{"compound": "4H(a)-tantalum(IV) selenide", "system": "point defect P(Se) (site 1 of 4), 1 of 24 replaced", "method": "rVV10", "density of states within about 0.4 eV of the Fermi energy [states/eV per atom]": 0.688}
{"compound": "trigonal Hf₃Zr₂RuN₆ (hafnium zirconium ruthenium nitride)", "space_group": "P3m1, no. 156", "method": "LDA", "remark": "doubtful: it includes the strain energy of another functional's geometry", "formation energy [eV atom⁻¹]": -1.6}
{"compound": "SnGe4Te5", "space_group": "Cm", "system": "-2% uniaxial strain along [100]", "method": "GGA-PBEsol", "reciprocal of the direction-averaged inverse hole effective mass [m₀]": 0.130, "strain energy per atom [meV/atom]": -0.189, "axial stress under uniaxial loading (tensile positive) [GPa]": -0.043}
{"compound": "monoclinic C₆H₁₄Cl₄CoN₂", "space_group": "P2₁/c, no. 14", "method": "SCAN+rVV10", "magnetization M [Bohr magnetons per atom]": 0.1}
{"compound": "Na3Ag3HgF8", "space_group": "R-3m", "method": "r²SCAN", "EFG tensor eigenvalue Vzz for Na [×10²¹ V/m²]": -0.23, "Na NQCC (absolute value) [MHz]": 0.572, "Na NQR frequency ν_NQR (highest line) [MHz]": 0.286, "EFG tensor eigenvalue Vzz for Ag [×10²¹ V/m²]": 2.31, "silver electric field gradient (EFG) asymmetry parameter": 0.96}
{"compound": "Pd7In", "space_group": "I4/mmm", "system": "+3% uniaxial strain along [100], other dimensions held", "method": "r²SCAN", "density of states within about 0.2 eV of the Fermi energy [states/eV per atom]": 1.207, "strain energy per atom [meV/atom]": 8.176, "axial stress under uniaxial loading (tensile positive) [GPa]": 5.394}
{"compound": "C18H18Br2O10", "space_group": "P-1", "method": "r²SCAN+rVV10", "electron effective mass for density of states calculations [m₀]": 7.1, "electron effective density of states (Nc) at 300 K [cm⁻³]": 4.8e+20, "E_CB2 − E_CB1 [eV]": 0.22, "effective hole mass [m₀]": 5.3, "DOS effective mass m*_DOS (holes) [m₀]": 8.2, "hole effective density of states (Nv) at 300 K [cm⁻³]": 5.9e+20}
{"compound": "monoclinic SrCuInP₂ (strontium copper indium phosphide)", "space_group": "C2/m, no. 12", "method": "r²SCAN", "formation energy [eV atom⁻¹]": -0.6}
{"compound": "hexagonal WRu₃ intermetallic", "space_group": "P6̄m2, no. 187", "system": "T = 600 K", "method": "r²SCAN", "median vg of heat-carrying phonons along the direction of lowest κ [km/s]": 1.7, "median lifetime of phonons carrying heat along the worst-conducting direction [ps]": 5.7}
{"compound": "trigonal NaTlNiF₆ (sodium thallium nickel fluoride)", "space_group": "P3̄1c, no. 163", "system": "T = 300 K", "method": "r²SCAN+U", "percentage ratio of third-order to harmonic forces under classical thermal sampling": 22, "four-phonon share of heat-carrying phonon scattering in per cent": 12, "wave-like tunneling share of κL in percent": 18}
{"compound": "trigonal AgIr₂O₆ (silver iridium oxide)", "space_group": "P3̄1m, no. 162", "method": "r²SCAN", "density of states at the Fermi energy including spin-orbit interaction [per eV per atom]": 0.51}
{"compound": "monoclinic lanthanum pentaphosphide (LaP₅)", "space_group": "P2₁/m, no. 11", "system": "T = 300 K", "method": "r²SCAN", "phonon thermal conductivity along the a axis [W/(m K)]": 2.8, "lattice thermal conductivity along [010] [W/(m K)]": 3.4, "lattice thermal conductivity along [001] [W/(m K)]": 1.7}